Compound	System	Theory	Share of the heat-carrying phonons' scattering that is by four-phonon collisions at 300 K by the Boltzmann equation in HSE06 [%]	Free path beyond which half of the heat is carried at 300 K by the Boltzmann equation in HSE06 [nm]
orthorhombic GdScO₃	temperature: 300	HSE06	16.9	46.3